Simulation summary

[r2SCAN+rVV10] RhMn3Te8 in R-3m: net moment μ_net of the free-standing layer = 8.81 μB per formula unit, geometric thickness of one layer (without vdW radii) = 3.14 Å, layer strain upon isolation from the bulk = -1.8 %, centre-to-centre layer separation in the crystal = 6.26 Å, shortest interatomic distance between layers = 3.89 Å